DFT results

ZnScInTe3 (space group Pnma) | r2SCAN+rVV10 | theoretical density: 5.85 g/cm^3
Ga2V3S6 (space group P-3), no spin | r2SCAN+rVV10 | theoretical density: 4.46 g/cm^3 | atomization energy per atom: 4.30 eV atom⁻¹ | density of states at the Fermi level: 0.811 per eV per atom
GaMoO4 (space group I41md) | r2SCAN+U | theoretical density: 5.99 g/cm^3 | energy above the convex hull of competing phases: 20 meV per atom
LaZnSbO (space group P4/nmm, no. 129) | r²SCAN | theoretical density: 6.62 g/cm^3 | energy above the convex hull of competing phases: -70 meV per atom | atomization energy per atom: 4.64 eV atom⁻¹